DFT results

Q: What does HSE06 with spin-orbit coupling give for CdGa4Sb4S (R3m)?
A: The overall single-axis fraction of the CBM spin texture (HSE06) is 50 %, the HSE06 lowest direct band gap minus fundamental band gap, both including spin–orbit coupling is 0.00 eV, the valley splitting Δv of the valence band edge at the HSE06 level is 0.000 meV, the Rashba character of the spin texture around the conduction band minimum in HSE06 is 100 % and the HSE06 Rashba fraction of the VBM spin texture is 0.00 %.